First-principles data

TaTeS in P21/m was studied in the Boltzmann equation for a metal (on r2SCAN's electron-phonon coupling, with PBEsol's spin-orbit correction) (remark: relaxed again to a c axis 6% longer than its try's), where its conduction-electron mean free path at room temperature calculated with r2SCAN plus any correction for spin-orbit interaction equals 2.5 nm and its phonon-limited electrical resistivity at room temperature equals 172.96 μΩ-cm.
Al4Mg8Ca in #139 was studied in phonons alone in r2SCAN, at 300 K, where its conduction-electron mean free path at room temperature calculated with r2SCAN plus any correction for spin-orbit interaction equals 11.1 nm and its phonon-limited electrical resistivity at room temperature equals 14.27 μΩ-cm.